DFT results

Task: estimate the r²SCAN result for the 193Ir Mössbauer parameters of rhombohedral YRh2Ir [R-3m, rhombohedral].
Answer: mean isomer shift δ with respect to metallic iridium 0.84 mm/s

Q: What does r²SCAN give for the 193Ir Mössbauer parameters of tetragonal Sc5Ir4Pt [P4/mmm, tetragonal]?
A: The mean isomer shift δ with respect to metallic iridium is 1.22 mm/s.

Task: estimate the r²SCAN result for the 193Ir Mössbauer spectrum of VRuIr6 [P4/mmm].
Answer: mean isomer shift δ with respect to metallic iridium 0.55 mm/s

Task: estimate the r²SCAN result for the 193Ir Mössbauer spectrum of Ba2Ir7O18 [P-1].
Answer: mean isomer shift δ with respect to metallic iridium -0.48 mm/s